{"formula": "ZrTa2Ir9", "sg": "P4/mmm", "xc": "r²SCAN", "states at the Fermi level per eV per atom of its element (Zr 4d)": 0.13, "states at the Fermi level per eV per atom of its element (Ta 5d)": 0.15, "states at the Fermi level per eV per atom of its element (Ir 5d)": 0.41}
{"formula": "pyrochlore yttrium hafnate", "xc": "r²SCAN", "energy of formation [eV per atom]": -3.87}
{"formula": "Gd2Mg2O5", "sg": "P-3m1", "xc": "r²SCAN", "calculated band gap [eV]": 4.35}
{"formula": "triclinic ScCrV₂O₆", "sg": "P1", "xc": "r2SCAN+U", "distance to the next valence band of its spin [eV]": 0.06}
{"formula": "AlTc3O12", "sg": "R3c", "xc": "r2SCAN + spin-orbit coupling", "r2SCAN gap with the coupling [eV]": 3.65}
{"formula": "a-ZnGaInOx (Zn:Ga:In = 69:22:9)", "xc": "r2SCAN+rVV10", "remark": "a learned potential made the glass", "electronic dielectric constant": 4.06, "static dielectric constant": 13.9}
{"formula": "monoclinic vanadium(V) oxyfluoride", "sg": "P2₁/c", "case": "F and O on each other's sites, charge: 0", "xc": "r2SCAN+rVV10", "energy to exchange two nearby atoms [eV]": 0.14}
{"formula": "monoclinic FeRuO₄", "sg": "P2₁/c", "xc": "r2SCAN+U", "gap slope with pressure [meV/GPa]": -17.9, "calculated gap slope with log volume [eV]": 3.78, "calculated least direct gap slope with log volume [eV]": 5.00, "log moment slope with log volume": 0.51, "hydrostatic bulk modulus [GPa]": 210}
{"formula": "cubic W₃NiZn₂C", "sg": "Fd3̄m", "xc": "r²SCAN", "shear modulus [GPa]": 151, "Young's modulus [GPa]": 381}
{"formula": "trigonal AgCdMnCl₆", "sg": "P3̄1c", "xc": "r2SCAN+U", "net moment [μB per atom]": 0.44}
{"formula": "monoclinic Zn₅Ga₁₆Ge₃As₂₄(001) surface", "sg": "P2", "case": "slab: large", "xc": "RPBE", "adsorption energy of H by RPBE [eV]": -0.48, "adsorption energy of O by RPBE [eV]": 0.99, "adsorption energy of H less that of O by RPBE [eV]": -1.47}
{"formula": "orthorhombic Pd₂Te₃", "sg": "Pmmn", "xc": "HSE", "calculated band gap [eV]": 0.55}